Q: What does r²SCAN+SOC give for hexagonal BiCuBa (P63/mmc) (remark: The undoped crystal's own electrons and holes change the coefficient by 10 μV/K or more up to 10²⁰ per cm³ at 300 K, up to 10²⁰ at 600 K and up to 10²⁰ at 900 K, and the second set's often at heavier doping and lower temperature too. Those values, of which some even have their sign reversed, hang on the overlap, and on giving electrons and holes the same relaxation time. r2SCAN can close a real gap)?
A: The undoped Seebeck coefficient with scattering by density of states (300 K) is 80 μV/K, the undoped Seebeck coefficient with scattering by density of states (600 K) is 73 μV/K and the undoped Seebeck coefficient with scattering by density of states (900 K) is 60 μV/K.

Q: What does DFT-r2SCAN give for tetragonal Au3PtMg4 (P4/mmm)?
A: The unscreened plasma energy of free electrons is 7.67 eV, the least unscreened plasma energy over polarisations is 6.70 eV, the lowest plasmon is 14.40 eV, the plasmonic quality −ε1/ε2 at 633 nm is 2.0, the sunlight absorbed by an opaque piece is 16 % and the daylight through a 10 nm film is 26 %.

Task: estimate the DFT-r2SCAN result for YSc2Cu4Ge2Si2 (Immm).
Answer: mean Bader charge (Y) 1.64 e, mean Bader charge (Sc) 1.57 e, mean Bader charge (Cu) -0.31 e, mean Bader charge (Ge) -1.18 e and mean Bader charge (Si) -0.59 e

Task: estimate the WC result for tetragonal CuMgBa (P4/nmm) (remark: doubtful: it relaxed to a cell whose proportions differ from the given one's by over 8%).
Answer: formation energy 0.01 eV/atom

Task: estimate the DFT-HSE06 result for the (1 1 0) surface plane of orthorhombic Fe3Sr2O3Se2 (Pbam) (outermost layer Fe, subsurface O, from the bulk band edges).
Answer: surface ionization energy 5.39 eV

Q: What does DFT-r2SCAN give for C14 Mn2Sc?
A: The formation energy is -0.13 eV/atom.

Task: estimate the r²SCAN+SOC result for tetragonal InAu4Ti3 (P4/mmm).
Answer: spin magnetisation 0.30 T

Q: What does rMS-RPBEl give for a neutral Al monovacancy (V_Al) in tetragonal AlPt2 (I4/mmm) (27-atom cell, Al-rich) (remark: doubtful: it includes the strain energy of another functional's geometry)?
A: The formation energy is 2.95 eV.

Task: estimate the r²SCAN+rVV10 result for rhombohedral Zr4CaSe8 (R-3m) (remark: metallic, and in good metals electrons carry most of the heat).
Answer: bulk over shear modulus 1.42, longitudinal sound speed 4.02 km/s, transverse sound speed 2.42 km/s, mean sound speed 2.68 km/s, Debye temperature 270 K and minimum lattice thermal conductivity 0.56 W/(m K)

Task: estimate the r²SCAN+SOC result for mobile electrons in cubic GaPtNb (F-43m) (remark: The undoped crystal's own electrons and holes change the coefficient by 10 μV/K or more up to 10¹⁸ per cm³ at 600 K and up to 10¹⁹ at 900 K, and the second set's often at heavier doping and lower temperature too. Those values hang on the gap, and on giving electrons and holes the same relaxation time. HSE06 gives these bands a gap of 0.92 eV).
Answer: Seebeck coefficient at 900 K (doping 1e+18 per cm³) -135 μV/K, Seebeck coefficient at 900 K (doping 1e+19 per cm³) -336 μV/K, Seebeck coefficient at 900 K (doping 1e+20 per cm³) -198 μV/K and Seebeck coefficient at 900 K (doping 1e+21 per cm³) -84 μV/K

Q: What does DFT-r2SCAN give for PtZnSn (F-43m)?
A: The magnetic moment is 0.00 μB/atom.

Task: estimate the PBE0 result for the Sn–Ga complex (Sn_In–Ga_Zn) in monoclinic ZnGaInO4 (P2/m) (an ordered alloy).
Answer: binding energy (positive if they attract) (Ga_Zn(+1) + Sn_In(+1) → Ga_Zn–Sn_In(+2)) -0.33 eV